* Bi2Ag2O2SeS (space group P4mm, tetragonal): r²SCAN (remark: signs depend on the cell's orientation) second-harmonic coefficient (d33) -10.4 pm/V, second-harmonic coefficient (d31) 6.88 pm/V
* defect chalcopyrite CdAl2Se4 (space group I-4), at 300 K: r2SCAN+rVV10 lattice thermal conductivity 4.7 W/(m K), isotopically pure lattice thermal conductivity 4.8 W/(m K), lattice thermal conductivity in 100 nm grains 2.4 W/(m K), lattice thermal diffusivity 3.2 mm²/s, isochoric heat capacity 1.48 MJ/(m³ K), heat capacity weighted anharmonic linewidth percent of frequency 1.0
* Fe2P-type Pt2Ge (space group P-62m, hexagonal): BEEF-vdW volume 16 Å³ per atom
* Ag on top of CdSe (0001): r²SCAN interface energy 0.56 J/m²
* CaLaAg4 (space group Imm2): r²SCAN theoretical band gap 0.0 eV
* CoFe4B2P (space group I4/mcm, tetragonal): r²SCAN self-consistent anisotropy field in r2SCAN 0.5 T, self-consistent magnetic hardness κ in r2SCAN 0.41, self-consistent bound on the energy product in r2SCAN 366 kJ/m³, magnetisation μ0M in r2SCAN 1.44 T
* NiSiF6 (space group P-31c, trigonal): r2SCAN+U energy of formation -3.0 eV per atom
* HfMg2Sc2 (space group R-3m, rhombohedral): r²SCAN (remark: the magnetic order is undecided) net moment 0.2 μB per atom
* Sc4S3 (space group Cmmm, orthorhombic): r²SCAN London penetration depth without defects in r2SCAN, with any correction for spin-orbit coupling 79 nm, coherence length without defects 2585 nm, product of λ and the phonons' mean square energy in r2SCAN, with any correction for spin-orbit coupling 220 meV², logarithmic mean energy of the phonons that couple in r2SCAN, with any correction for spin-orbit coupling 20.9 meV
* HfC2N4 (space group Pbcn, orthorhombic): HSE lattice thermal conductivity along a at 300 K by the Boltzmann equation in HSE06 2.88 W/(m K), lattice thermal conductivity along b at 300 K by the Boltzmann equation in HSE06 1.74 W/(m K), lattice thermal conductivity along c at 300 K by the Boltzmann equation in HSE06 1.91 W/(m K), free path beyond which half of the heat is carried at 300 K by the Boltzmann equation in HSE06 16.9 nm, mean lattice thermal conductivity with one isotope of each element at 300 K by the Boltzmann equation in HSE06 2.19 W/(m K), share of the heat-carrying phonons' scattering that is by four-phonon collisions at 300 K by the Boltzmann equation in HSE06 32.3 %
* InMgAgTe3 (space group Cm, monoclinic): r²SCAN net moment 0.0 μB per atom
* LiSi2B (space group P4_2/nmc, tetragonal), (100) surface, outermost layer Si, subsurface LiB2 and, on the other side, outermost layer LiSi2, subsurface Si: r²SCAN mean surface energy 1.63 J/m², mean tensile surface stress averaged over directions -0.1 N/m
* MnZr2Hf6 (space group P-62m, hexagonal): r²SCAN volume 22 Å³ per atom
* FrNbOBr4 (space group C2): r2SCAN+rVV10 energy above hull 10 meV/atom, density 5.13 g/cm³, formation energy with spin-orbit coupling -1.705 eV/atom
* Mn2NiI6 (space group C2/m, monoclinic): r2SCAN+U+rVV10 mean Bader basin volume (Ni) 12.9 Å³, mean Bader basin volume (Mn) 13.3 Å³, mean Bader basin volume (I) 42.4 Å³
* Ag4O3 (space group C2/c, monoclinic): r²SCAN mean Bader basin volume (Ag) 19.3 Å³, mean Bader basin volume (O) 11.7 Å³
* Dy2O3 (space group Ia-3), F on O's site: DD-RSH-CAM (remark: further charges may be stable; 4f levels left out) transition level above valence band (+1/0) 6.00 eV, transition level below conduction band (+1/0) 0.91 eV, transition level above valence band (0/-1) 6.65 eV, transition level below conduction band (0/-1) 0.26 eV
* NiInGaF6 (space group P312): r2SCAN+U bulk modulus 43 GPa
* C2H8N4O4Se (space group P-1, triclinic): r2SCAN+rVV10 electrons per atom (filled shells, N 2p) 4.1, band centre from the valence band top (filled shells, N 2p) -5.38 eV, electrons per atom (filled shells, Se 4p) 2.2, band centre from the valence band top (filled shells, Se 4p) -4.61 eV
* ordered Mg0.5Zn0.5Te (space group P-4m2, tetragonal), excess electron self-trapped as a small polaron: r2SCAN+rVV10 (remark: no self-trapped carrier was found) trapping energy 0.00 eV
* Al0.5Ga0.5As0.125P0.875/AlAsP (P content 75%) heterostructure on GaP(001): HSE06 with spin–orbit coupling electron barrier from the first layer into the second -0.299 eV, hole barrier from the first layer into the second 0.188 eV, theoretical first layer's gap 2.087 eV, theoretical second layer's gap 1.975 eV
* Cd3Tl2Sb3 (space group C2/m), (20-1) surface, ending in Tl over Cd, from the bulk band edges: r2SCAN+rVV10 surface electron affinity 4.0 eV
* WNb4Ta2 (space group P-1, triclinic): r²SCAN shear modulus 46.2 GPa, Young's modulus 129 GPa, Poisson ratio 0.39, density 12.3 g/cm³, hydrostatic bulk modulus 199 GPa, universal anisotropy index 0.48
* Ga3Na3Te2O12 (space group Ia-3d, cubic): r²SCAN shear modulus 63.6 GPa, Young's modulus 161 GPa, Poisson ratio 0.27, density 5.09 g/cm³, hydrostatic bulk modulus 114 GPa, universal anisotropy index 0.04
* cryolite-type GaNa3F6, (010) surface, outermost layer F, subsurface F: r²SCAN outer atoms move out from slab middle (F) -0.17 Å
* Zn2Pt3Y (space group P6_3/mmc, hexagonal): r²SCAN elastic constant (C11) 229 GPa, elastic constant (C12) 148 GPa, elastic constant (C13) 104 GPa, elastic constant (C33) 188 GPa, elastic constant (C44) 44.8 GPa
* YbAgGe (space group P-62m): RPBE energy of formation -0.5 eV per atom
* Sb2As5P5 (space group Pm, monoclinic), (1+1) SL: GGA-PBEsol density 5.154 g/cm³, mean distance to the nearest neighbour 2.417 Å, lattice constant a 5.604 Å, lattice constant b 3.742 Å, lattice constant c 11.90 Å, β of the conventional cell 94.02 °
* CaSnS2F (space group P4/nmm): r2SCAN+rVV10 energy of formation -2.0 eV per atom
* Al8N5P3 (space group P3m1, trigonal): PET-OMat-S (machine-learned potential) lowest optical phonon at the zone centre (negative if imaginary) 41.74 cm⁻¹
* PdNiRh4La2B2 (space group I4/mmm, tetragonal): HSE longitudinal speed of sound in a polycrystal 5.116 km/s, transverse speed of sound in a polycrystal 2.522 km/s, elastic Debye temperature 340.8 K
* Co2Fe (space group I4/mmm, tetragonal): r²SCAN width of hyperbolic range 0.00 eV, mean interband ε2 from 800 to 2500 nm 19